compound; space group; method; cohesive energy per atom with spin-orbit coupling (SOC) [eV atom⁻¹]
NiPt3; P-6m2, hexagonal; DFT-r2SCAN; 5.00
NaOsCl6; R-3, rhombohedral; r2SCAN+rVV10; 3.18